[LDA] trigonal Cd2Hg2STe3 in P3m1, No. 156: volume = 31.1 Å³ per atom
[r2SCAN] orthorhombic Mn2Ge in Pnma, No. 62: electrons per atom (filled shells, Mn 3d) = 5.7, band centre from the Fermi level (filled shells, Mn 3d) = -2.95 eV, electrons per atom (filled shells, Ge 4s) = 1.5, band centre from the Fermi level (filled shells, Ge 4s) = -9.51 eV, electrons per atom (filled shells, Ge 4p) = 3.5, band centre from the Fermi level (filled shells, Ge 4p) = -3.63 eV
[PBEsol] wurtzite BeTe in P63mc, No. 186, (0001) in-plane biaxial strain of +2.4%: energy relative to the unstrained cell = 10.49 meV/atom, mean in-plane stress, positive in tension = 3.220 GPa
[r2SCAN+rVV10] monoclinic Tl3DyBi2S6 in C2/m, No. 12: electron density of states mass = 0.39 m_e, effective density of conduction states at 300 K = 6.1e+18 per cm³, distance to the next conduction band = 0.95 eV, hole mass = 0.83 m_e, hole density of states mass = 0.88 m_e, effective density of valence states at 300 K = 2.1e+19 per cm³
[r2SCAN] monoclinic K2Mg3F8 in C2/m, No. 12: field gradient Vzz (K) = -2.83 ×10²¹ V/m², field gradient's asymmetry (K) = 0.38, quadrupole coupling size (K) = 4.13 MHz, highest NQR line (K) = 2.11 MHz
[r2SCAN] triclinic Ra3Sr3S2O4 in P-1, No. 2: mean distance from O to its 6 nearest neighbours = 2.848 Å
[WC] trigonal Cd3SSe2 in P3m1, No. 156: formation energy = -0.56 eV per atom
[r2SCAN] Y3O3Se in R-3: strongest infrared line = 369 cm-1, strongest infrared line's intensity = 3214 km/mol, total infrared intensity = 6304 km/mol, highest polar longitudinal frequency = 554 cm-1
[r2SCAN] monoclinic ordered Sc0.125Ga0.875N in Cm, No. 8: field gradient Vzz (Sc) = 0.80 ×10²¹ V/m², field gradient's asymmetry (Sc) = 0.33, quadrupole coupling size (Sc) = 4.25 MHz, highest NQR line (Sc) = 0.902 MHz
[SevenNet-0 (machine-learned potential)] cubic CaSiF6 in Fm-3m, No. 225: volume = 15.9 Å³ per atom
[r2SCAN+U] monoclinic Rb2CaNp3O12 in C2/m, No. 12: magnetisation = 0.034 T
[r2SCAN+rVV10] BaEr2Te4 in Pnma (remark: 4f levels left out): computed least direct gap = 1.02 eV, computed band gap with spin-orbit coupling = 0.80 eV, computed least direct gap with spin-orbit coupling = 0.80 eV
[HSE06+D3(BJ)] triclinic CF5NS2 in P-1, No. 2, at 1 GPa: computed smallest direct gap = 4.696 eV
[PBEsol] cubic TiNi4Cu in F-43m, No. 216, in the unit cell of ScNi4Cu: lowest optical phonon at the zone centre (negative if imaginary) = 78.52 cm⁻¹
[r2SCAN + SOC] trigonal Pb2Bi2Se5 in P-3m1, No. 164, holes (remark: The undoped crystal's own electrons and holes change the coefficient by 10 μV/K or more up to 10¹⁸ per cm³ at 300 K, up to 10¹⁹ at 600 K and up to 10²⁰ at 900 K, and the second set's often at heavier doping and lower temperature too. Those values hang on the gap, and on giving electrons and holes the same relaxation time. r2SCAN usually makes a gap too narrow. HSE06 gives these bands a gap of 0.30 eV): Seebeck coefficient at 300 K (doping 1e+18 per cm³) = 362 μV/K, Seebeck coefficient at 300 K (doping 1e+19 per cm³) = 232 μV/K, Seebeck coefficient at 300 K (doping 1e+20 per cm³) = 168 μV/K, Seebeck coefficient at 300 K (doping 1e+21 per cm³) = 59 μV/K
[r2SCAN] monoclinic Ba12Au5O2 in C2/m, No. 12: states at the Fermi level per eV per atom of its element (Ba 5d) = 0.88, states at the Fermi level per eV per atom of its element (Au 5d) = 0.036, states at the Fermi level per eV per atom of its element (O 2p) = 0.043
[r2SCAN] cubic NaTl3F6 in Fm-3m, No. 225: computed band gap = 4.05 eV
[r2SCAN + SOC] KHgF2 in Pm: r2SCAN gap with the coupling = 2.90 eV
[DD-RSH-CAM] Ag2Al2Te3S in C2, N on Te's site, site 2a at 0 0.7 0: transition level above valence band (0/-1) = 0.07 eV, transition level below conduction band (0/-1) = 2.47 eV
[r2SCAN+U] tetragonal Li2CoOF3 in P41, No. 76: quadrupole coupling size (O) = 2.09 MHz, highest NQR line (O) = 0.596 MHz
[r2SCAN+rVV10] tetragonal Cs2TlSbO4 in I-4, No. 82: nearest neighbours (Sb–O) = 1.89 Å, nearest neighbours (Tl–O) = 2.61 Å, nearest neighbours (Cs–O) = 2.90 Å
[r2SCAN] monoclinic La2IrGa2 in C2/m, No. 12: resistivity times mean free path along worst axis = 22.9 ×10⁻¹⁶ Ω m²
[r2SCAN] tetragonal Nb2CrSi2 in P4/mbm, No. 127: colour CIELAB (L*) = 77, colour CIELAB (a*) = 1, colour CIELAB (b*) = 2, colour CIELAB (C*) = 2
[r2SCAN+rVV10] orthorhombic UO2At in Cmcm, No. 63: electron mass (along c) = 1.6 m_e, electron mass (along b) = 9.8 m_e, electron mass (along a) = 16 m_e